We ran SevenNet-l3i5 (machine-learned potential) on YLaO$_3$ (P3m1) and found that its volume of the unit cell (5 atoms) is 76.53 Å³ and its volume per atom is 15.31 Å³.

We ran MS-PBEl on CdSnS$_2$ (P4/mmm) and found that its volume of the unit cell (4 atoms) is 90.54 Å³ and its volume per atom is 22.64 Å³.

We ran DFT-r2SCAN on Ti2In5 (P4/mbm) and found that its volume of the unit cell (14 atoms) is 301.8 Å³.

We ran DFT-r2SCAN on Ti$_4$PtLi (P4/mmm) and found that its volume of the unit cell is 100.5 Å³, its number of atoms in the cell is 6 and its volume per atom is 16.75 Å³.

When CaRuBN (P4/nmm) is calculated with PET-OMAD-S (machine-learned potential), the volume of the unit cell is 101.3 Å³ and the number of atoms in the cell is 8.

We ran DFT-r2SCAN on Zn3S2Se (Imm2) and found that its volume of the unit cell (Z = 2) is 246.9 Å³.

We ran DFT-HSE06 on Pb$_3$HgSTe$_3$ (R3m) and found that its volume of the unit cell (hexagonal axes, Z = 3) is 738.5 Å³ and its volume per atom is 30.77 Å³.

We ran DFT-r2SCAN on C40 vanadium disilicide (P6$_2$22) and found that its volume of the unit cell (9 atoms) is 112.4 Å³.

When MgSc$_2$Zr (P4/mmm) is calculated with SevenNet-l3i5 (machine-learned potential) (remark: doubtful: it relaxed to a cell whose proportions differ from the given one's by over 8%), the volume of the unit cell is 99.20 Å³ and the number of formula units Z is 1.

We ran DFT-r2SCAN on LaNi$_2$Rh$_3$ (P6/mmm) and found that its volume of the unit cell is 95.94 Å³ and its number of formula units Z is 1.

When MgHg$_2$CdTe$_4$ (I-4) is calculated with DFT-HSE06, the volume of the unit cell is 558.9 Å³ and the number of atoms in the cell is 16.

We ran MACE-MPA-0+D3(BJ) (machine-learned potential) on In$_4$Bi$_2$Se$_9$ (P-1) and found that its volume of the unit cell is 392.6 Å³ and its number of formula units Z is 1.

When zinc-blende indium(III) phosphide is calculated with SevenNet-l3i5 (machine-learned potential), the volume of the unit cell is 211.1 Å³ and the number of formula units Z is 4.

When HfTi$_5$CuTe$_2$ (Amm2) is calculated with DFT-PBEsol, the volume of the unit cell is 318.9 Å³ and the number of formula units Z is 2.

We ran HISS on Sn$_4$CGe$_3$ (P3m1) and found that its volume of the unit cell (8 atoms) is 198.2 Å³ and its volume per atom is 24.77 Å³.

When CsAu$_3$In$_4$ (P4/mmm) is calculated with DFT-r2SCAN, the volume of the unit cell is 212.6 Å³ and the number of atoms in the cell is 8.